Calculated properties

Ca2Ga3Al (Cm, #8) by r2SCAN+D3(BJ) → cell volume V (12 atoms) 250.0 Å³
Na2InSbI6 (R3, #146) by PBEsol → unit cell volume (hexagonal axes) 1192 Å³, number of atoms in the cell 30
LaAlSc2O6 (P-3m1) by r²SCAN → conventional cell volume (Z = 1) 131.4 Å³
CaI2 (Pnnm, #58) by PBEsol → unit cell volume (6 atoms) 238.6 Å³
RaTcF6 (R-3m, #166) by r²SCAN → unit-cell volume (hexagonal axes) 383.8 Å³, number of atoms in the cell 24
zircon-type ScAsO4 by HSE06 → unit cell volume (24 atoms) 276.5 Å³
Zr2PdGe (P4/mmm, #123) by N12 → unit cell volume 71.70 Å³, number of formula units Z 1
Sr2Zr2Ir4Ga (C2/m, #12) by optB88-vdW → cell volume (18 atoms) 379.0 Å³
NbPS (Immm, #71) by r²SCAN → unit cell volume (Z = 4) 196.2 Å³, volume per atom 16.35 Å³
ZrTiSiGe (Pmm2, #25) by PBE → unit cell volume 138.5 Å³, number of atoms in the cell 8
NH4ZnF3 (P-4m2, #115) by HSE06 → cell volume 70.83 Å³, number of atoms in the cell 9
HgCd2SSe2 (Imm2) by HSE06 → conventional cell volume (12 atoms) 335.3 Å³
Ti4NbGe3 (I4/mcm) by r²SCAN → unit cell volume 515.8 Å³, number of formula units Z 4, volume per atom 16.12 Å³
chalcopyrite AgAlSe2 by HSE06 → unit cell volume 395.8 Å³, number of formula units Z 4
Al8Mo11ReN24 (Amm2) by r²SCAN → cell volume (Z = 2) 850.1 Å³
rock-salt TaC by WC → unit cell volume 88.36 Å³, number of atoms in the cell 8
Fe2SnGe (P4/mmm, #123) by PET-OMat-S (machine-learned potential) → volume of the conventional unit cell (4 atoms) 55.12 Å³, volume per atom 13.78 Å³
MgS (P63mc, #186) by r²SCAN → volume of the conventional unit cell (Z = 8) 361.3 Å³, volume per atom 22.58 Å³
BiCoS3 (P4mm, #99) by PBEsol → cell volume V 96.93 Å³, number of atoms in the cell 5, volume per atom 19.39 Å³
TmSbTe (P4/nmm, #129) by r2SCAN+rVV10 → volume of the unit cell (6 atoms) 161.7 Å³
Cs4PbFeO6 (Amm2, #38) by r2SCAN+U → unit-cell volume (Z = 2) 502.6 Å³
Ba2NiGaF9 (P21) by PBE+U → unit-cell volume 388.7 Å³, number of atoms in the cell 26
NaCrO2(SO4) (P21/m) by r2SCAN+U → volume of the unit cell 206.3 Å³, number of formula units Z 2
TlHgCl3 (Pnma, #62) by r²SCAN → volume of the unit cell (20 atoms) 570.8 Å³, volume per atom 28.54 Å³